{"formula": "DySBr", "sg": "Pmmn, orthorhombic", "xc": "r2SCAN+D4", "unit-cell volume [Å³]": 177.2, "number of atoms in the cell": 6}
{"formula": "Re₂Pd₅Cu", "sg": "I4/mmm, tetragonal", "xc": "SevenNet-l3i5 (machine-learned potential)", "unit-cell volume (16 atoms) [Å³]": 238.4}
{"formula": "MgHfO₃", "sg": "Pm-3m, cubic", "xc": "DFT-PBE", "unit-cell volume [Å³]": 67.37, "number of atoms in the cell": 5, "volume per atom [Å³]": 13.47}
{"formula": "WMoRuNi", "sg": "P-1, triclinic", "xc": "DFT-HSE06", "unit-cell volume (4 atoms) [Å³]": 54.50}